DFT results

CoHfSi (#62), point defect Mo_Co, 1 in every 8 substituted / DFT (PBEsol) / substitutional energy: 1.54 eV
Ba2AgZn4Al3 (P-4m2), Pb substituting for Ag, 1 in 4 / DFT (PBEsol) / substitutional energy: -0.28 eV
indium antimonide-IV (#63), point defect Ti_In (site 1 of 2), 1 in every 12 substituted / WC (remark: doubtful: it includes the strain energy of another functional's geometry) / substitutional energy: 0.28 eV
AgGaSTe (#9), point defect Zn_Ga, 1 in every 8 substituted / hybrid DFT (HSE06) / substitutional energy: 0.89 eV
ordered In0.5Al0.5P0.5Sb0.5 (#26), point defect Si_Sb, 1 in every 8 substituted / DFT (r2SCAN) (remark: doubtful) / substitutional energy: 0.92 eV
Fe4Si3Ti (#123), point defect Ge_Si (site 3 of 3), 1 in every 12 substituted / DFT (r2SCAN) / substitutional energy: 1.34 eV
LiBr (lithium bromide) (#136), point defect Se_Br, 1 in every 16 substituted / DFT (r2SCAN) / substitutional energy: 2.86 eV
Ge2Mg6Sr (#123), point defect Si_Ge, 1 in every 8 substituted / r²SCAN+SOC / substitutional energy: 0.39 eV
GdVO4 (I41/amd), Ti substituting for Gd, 1 in 6 / hybrid DFT (HSE06) (remark: doubtful: it includes the strain energy of another functional's geometry) / substitutional energy: 3.49 eV
CdHg2ZnTe4 (P-42m), Ag substituting for Zn, 1 in 4 / SOGGA11 / substitutional energy: 1.16 eV
Ag3AsO4 (silver arsenate) (#161), point defect H_O (1-fold site), 1 in every 16 substituted / MACE-MPA-0 (machine-learned potential) / substitutional energy: 2.28 eV
B2La3Pt9Zn (#164), point defect Cl_B, 1 in every 4 substituted / OFR2 (remark: doubtful: it includes the strain energy of another functional's geometry) / substitutional energy: 0.98 eV
Ba6PtS5 (#12), point defect P_S (site 3 of 3), 1 in every 15 substituted / r²SCAN+rVV10 (remark: doubtful: it includes the strain energy of another functional's geometry) / substitutional energy: 3.56 eV
Sr2LuBiO6 (P21/c), Hf substituting for Lu, 1 in 4 / OFR2 (remark: doubtful: it includes the strain energy of another functional's geometry) / substitutional energy: -0.82 eV
V3Co (Pm-3n), W substituting for V, 1 in 24 / r²SCAN+rVV10 / substitutional energy: 0.52 eV
Mg2TiRh4In (P4/mmm), Si substituting for In, 1 in 4 / DFT (PBEsol) / substitutional energy: -1.08 eV
ZrSnS3Se (C2/m), Sb substituting for Sn (next to 4 S and 2 Se), 1 in 4 / DFT (LDA) (remark: doubtful: it includes the strain energy of another functional's geometry) / substitutional energy: 0.46 eV
In3Sc12Zn (#123), point defect Pb_In (site 2 of 2), 1 in every 6 substituted / DFT (r2SCAN) / substitutional energy: 0.02 eV
GeSi4 (I41/amd), Al substituting for Ge, 1 in 10 / DFT (r2SCAN) / substitutional energy: 0.98 eV
La2LuO6Y (#14), point defect Ba_La, 1 in every 8 substituted / DFT (r2SCAN) / substitutional energy: 4.08 eV
IrCuAl2 (Fm-3m), Zn substituting for Al, 1 in 16 / hybrid DFT (HSE06) / substitutional energy: 0.79 eV
B3CsH3 (#225), point defect Al_B, 1 in every 24 substituted / DFT (LDA) (remark: doubtful: it includes the strain energy of another functional's geometry) / substitutional energy: 1.91 eV
ordered GaP0.4As0.4Sb0.2 (#5), point defect In_Ga (next to 2 As and 2 P), 1 in every 15 substituted / DFT (LDA) (remark: doubtful: it includes the strain energy of another functional's geometry) / substitutional energy: 0.29 eV
monoclinic calcium carbide-III, point defect N_C (5-fold site), 1 in every 16 substituted / DFT (r2SCAN) / substitutional energy: -1.22 eV